Computed values

fergusonite yttrium niobate (C2/c, #15), Cl_O center, site 8f at 0.16 0.29 0.66 by r2SCAN with HSE06 band edges (remark: further charges may be stable) → (+1/0) charge transition level above the VBM 3.82 eV, (+1/0) charge transition level below the CBM 1.42 eV